{"formula": "Au8Ga2Sn", "sg": "C2/m", "xc": "r²SCAN", "PDOS(EF) of gold 5d orbitals per eV per atom of Au": 0.088, "PDOS(EF) of gallium 4s orbitals per eV per atom of Ga": 0.13, "PDOS(EF) of gallium 4p orbitals per eV per atom of Ga": 0.36, "PDOS(EF) of tin 5s orbitals per eV per atom of Sn": 0.12, "PDOS(EF) of tin 5p orbitals per eV per atom of Sn": 0.41}
{"formula": "Ca2Au17", "sg": "R-3m, no. 166", "xc": "r²SCAN", "PDOS(EF) of calcium 3d orbitals per eV per atom of Ca": 0.17, "PDOS(EF) of gold 5d orbitals per eV per atom of Au": 0.066}
{"formula": "MgIrSb", "sg": "F-43m", "xc": "r²SCAN", "PDOS(EF) of iridium 5d orbitals per eV per atom of Ir": 0.73, "PDOS(EF) of antimony 5s orbitals per eV per atom of Sb": 0.054, "PDOS(EF) of antimony 5p orbitals per eV per atom of Sb": 0.63}
{"formula": "NiMnTe2", "sg": "P21/c", "xc": "r2SCAN+rVV10", "PDOS(EF) of nickel 3d orbitals per eV per atom of Ni": 0.56, "PDOS(EF) of manganese 3d orbitals per eV per atom of Mn": 0.20, "PDOS(EF) of tellurium 5s orbitals per eV per atom of Te": 0.010, "PDOS(EF) of tellurium 5p orbitals per eV per atom of Te": 0.39}
{"formula": "ordered Ta0.5Nb0.5Al3", "sg": "P4/mmm, no. 123", "xc": "r²SCAN", "PDOS(EF) of tantalum 5d orbitals per eV per atom of Ta": 0.45, "PDOS(EF) of niobium 4d orbitals per eV per atom of Nb": 0.50, "PDOS(EF) of aluminum 3p orbitals per eV per atom of Al": 0.024}
{"formula": "Ti4GaPN2", "sg": "P-6m2, no. 187", "xc": "r²SCAN", "PDOS(EF) of titanium 3d orbitals per eV per atom of Ti": 0.54, "PDOS(EF) of gallium 4s orbitals per eV per atom of Ga": 0.007, "PDOS(EF) of gallium 4p orbitals per eV per atom of Ga": 0.15, "PDOS(EF) of phosphorus 3p orbitals per eV per atom of P": 0.049, "PDOS(EF) of nitrogen 2p orbitals per eV per atom of N": 0.030}
{"formula": "Y2Cu4Zn5", "sg": "Immm, no. 71", "xc": "r²SCAN", "PDOS(EF) of yttrium 4d orbitals per eV per atom of Y": 1.01, "PDOS(EF) of copper 3d orbitals per eV per atom of Cu": 0.076, "PDOS(EF) of zinc 3d orbitals per eV per atom of Zn": 0.009}
{"formula": "Cs2PaNpSe4", "sg": "P2/m", "xc": "r2SCAN+rVV10", "PDOS(EF) of protactinium 6d orbitals per eV per atom of Pa": 0.40, "PDOS(EF) of protactinium 5f orbitals per eV per atom of Pa": 1.29, "PDOS(EF) of neptunium 6d orbitals per eV per atom of Np": 0.42, "PDOS(EF) of neptunium 5f orbitals per eV per atom of Np": 0.21, "PDOS(EF) of selenium 4p orbitals per eV per atom of Se": 0.037}
{"formula": "Ni15CuGe4", "sg": "P4/mmm", "xc": "r²SCAN", "PDOS(EF) of nickel 3d orbitals per eV per atom of Ni": 0.81, "PDOS(EF) of copper 3d orbitals per eV per atom of Cu": 0.40, "PDOS(EF) of germanium 4s orbitals per eV per atom of Ge": 0.053, "PDOS(EF) of germanium 4p orbitals per eV per atom of Ge": 0.12}
{"formula": "Ca5Ag4Al", "sg": "P4/mmm, no. 123", "xc": "r²SCAN", "PDOS(EF) of calcium 3d orbitals per eV per atom of Ca": 0.63, "PDOS(EF) of silver 4d orbitals per eV per atom of Ag": 0.028, "PDOS(EF) of aluminum 3p orbitals per eV per atom of Al": 0.62}
{"formula": "Ba2Au6InGe", "sg": "C2/m, no. 12", "xc": "r²SCAN", "PDOS(EF) of barium 5d orbitals per eV per atom of Ba": 0.45, "PDOS(EF) of gold 5d orbitals per eV per atom of Au": 0.072, "PDOS(EF) of indium 5s orbitals per eV per atom of In": 0.082, "PDOS(EF) of indium 5p orbitals per eV per atom of In": 0.52, "PDOS(EF) of germanium 4s orbitals per eV per atom of Ge": 0.084, "PDOS(EF) of germanium 4p orbitals per eV per atom of Ge": 0.44}
{"formula": "Y5SnGe2", "sg": "I4/mcm, no. 140", "xc": "r²SCAN", "PDOS(EF) of yttrium 4d orbitals per eV per atom of Y": 0.87, "PDOS(EF) of tin 5s orbitals per eV per atom of Sn": 0.008, "PDOS(EF) of tin 5p orbitals per eV per atom of Sn": 0.082, "PDOS(EF) of germanium 4s orbitals per eV per atom of Ge": 0.010, "PDOS(EF) of germanium 4p orbitals per eV per atom of Ge": 0.16}